DFT results

With PET-OMAD-S+D3(BJ) (machine-learned potential), we obtain for a sheet of gamma-In<sub>2</sub>S<sub>3</sub> in No. 164 (1 layer) a cleaving energy of 0.53 J m⁻².
With PBE+D3(BJ), we obtain for a sheet of VSSe in No. 156 (1 layer) (remark: doubtful) a cleaving energy of 0.62 J m⁻².
Calculations on a sheet of TaMoSe<sub>4</sub> in No. 59 (2 layers) with PBE+D3(BJ) yield a cleaving energy of 0.61 J m⁻².
Calculations on a sheet of NbS<sub>2</sub> in No. 194 (1 layer) with PBE+D3(BJ) yield a cleaving energy of 0.59 J m⁻².
With PET-MAD-S 1.6+D3(BJ) (machine-learned potential), we obtain for a sheet of Mo2Se3Te in Pmc21 (1 layer) a cleaving energy of 0.43 J m⁻².
Calculations on a sheet of VMn<sub>3</sub>O<sub>8</sub> in No. 166 (1 layer) with PBE+D3(BJ) yield a cleaving energy of 0.28 J m⁻².
Calculations on a sheet of W<sub>2</sub>S<sub>3</sub>Se in No. 8 (3 layers) with PET-OMAD-S+D3(BJ) (machine-learned potential) yield a cleaving energy of 0.96 J m⁻².
Calculations on a sheet of MoAsBr in No. 160 (1 layer) with DFT (LDA) yield a cleaving energy of 0.54 J m⁻².
Calculations on a sheet of SbScSe<sub>2</sub>Te in No. 160 (3 layers) with PET-OMat-S+D3(BJ) (machine-learned potential) yield a cleaving energy of 0.53 J m⁻².
With DFT (LDA), we obtain for a sheet of WS<sub>2</sub> in No. 194 (1 layer) a cleaving energy of 0.20 J m⁻².
With PBE+D3(BJ), we obtain for a sheet of BaZrTe6 in Amm2 (2 layers) a cleaving energy of 0.55 J m⁻².
With r2SCAN+D3(BJ), we obtain for a sheet of PbF<sub>4</sub> in No. 139 (3 layers) a cleaving energy of 0.39 J m⁻².
Calculations on a sheet of Bi<sub>3</sub>SbTe<sub>6</sub> in No. 6 (2 layers) with PET-MAD-S 1.6+D3(BJ) (machine-learned potential) yield a cleaving energy of 0.32 J m⁻².
Calculations on a sheet of MgBrI in No. 156 (3 layers) with PET-OMAD-S+D3(BJ) (machine-learned potential) yield a cleaving energy of 0.34 J m⁻².
Calculations on a sheet of InGaSe<sub>2</sub> in No. 156 (2 layers) with DFT (LDA) yield a cleaving energy of 0.16 J m⁻².
Calculations on a sheet of PtPBr in No. 156 (1 layer) with DFT (LDA) (remark: doubtful: it includes the strain energy of another functional's geometry) yield a cleaving energy of 0.17 J m⁻².
Calculations on a sheet of Bi<sub>2</sub>Te<sub>2</sub>S in No. 160 (3 layers) with PBE+D3(BJ) yield a cleaving energy of 0.54 J m⁻².
Calculations on a sheet of WSSe in No. 160 (3 layers) with MACE-MPA-0+D3(BJ) (machine-learned potential) yield a cleaving energy of 0.54 J m⁻².
Calculations on a sheet of InGaS<sub>2</sub> in No. 164 (3 layers) with MACE-MPA-0+D3(BJ) (machine-learned potential) yield a cleaving energy of 0.33 J m⁻².
Calculations on a sheet of W<sub>3</sub>S<sub>5</sub>Te in No. 8 (2 layers) with PBE+D3(BJ) yield a cleaving energy of 0.60 J m⁻².
Calculations on a sheet of Al<sub>2</sub>TeSe in No. 160 (3 layers) with SevenNet-l3i5+D3(BJ) (machine-learned potential) yield a cleaving energy of 0.24 J m⁻².
With CHGNet 0.3.0+D3(BJ) (machine-learned potential), we obtain for a sheet of SnSSe in No. 12 (1 layer) a cleaving energy of 0.39 J m⁻².
With rev-vdW-DF2, we obtain for a sheet of Sc2Ge2S5 in P-3m1 (1 layer) a cleaving energy of 0.29 J m⁻².
Calculations on a sheet of VSnS4 in C2/m (1 layer) with DFT (LDA) yield a cleaving energy of 0.35 J m⁻².
With PET-MAD-S 1.6+D3(BJ) (machine-learned potential), we obtain for a sheet of W<sub>2</sub>MoS<sub>6</sub> in No. 8 (1 layer) a cleaving energy of 0.50 J m⁻².
With PBE+D3(BJ), we obtain for a sheet of Sb<sub>4</sub>S<sub>3</sub>Se<sub>3</sub> in No. 26 (2 layers) a cleaving energy of 0.60 J m⁻².
With r2SCAN+D3(BJ), we obtain for a sheet of La2GeBr2 in R-3m (2 layers) a cleaving energy of 0.21 J m⁻².
Calculations on a sheet of SnO in No. 31 (2 layers) with rev-vdW-DF2 yield a cleaving energy of 0.31 J m⁻².
With DFT (LDA), we obtain for a sheet of BN in No. 187 (4 layers) a cleaving energy of 0.16 J m⁻².
With DFT (LDA), we obtain for a sheet of ZrSSe in No. 156 (3 layers) a cleaving energy of 0.26 J m⁻².
Calculations on a sheet of Cr<sub>2</sub>F<sub>3</sub>Cl<sub>3</sub> in No. 146 (1 layer) with rev-vdW-DF2 yield a cleaving energy of 0.20 J m⁻².
With PBE+D3(BJ), we obtain for a sheet of BiNbC2 in R3m (4 layers) a cleaving energy of 0.62 J m⁻².